[r2SCAN meta-GGA] amorphous Hf60Lu40 oxide (remark: a learned potential made the glass): total dielectric constant (electronic + ionic) = 18.2
[r2SCAN meta-GGA] NbAu8 (space group I4/mmm): Nb 4d PDOS per atom integrated over occupied states = 4.3, centroid of the occupied Nb 4d PDOS (EF = 0) = -2.52 eV, Au 5d PDOS per atom integrated over occupied states = 9.7, centroid of the occupied Au 5d PDOS (EF = 0) = -4.49 eV
[GGA-PBEsol] ScCrAs2 (11-20) (space group R-3m), 7.5 Å film: mean distance to the closest neighbouring atom = 2.518 Å, film thickness measured between the outermost atomic centers = 5.963 Å, closest atom–atom distance = 2.434 Å
[r2SCAN meta-GGA] Y2FeSi2 (space group Immm): Y-site Vzz = -0.83 ×10²¹ V/m², asymmetry parameter η of the Y EFG tensor = 0.15, Fe-site Vzz = -4.69 ×10²¹ V/m², asymmetry parameter η of the Fe EFG tensor = 0.65, Si-site Vzz = 4.61 ×10²¹ V/m², asymmetry parameter η of the Si EFG tensor = 0.32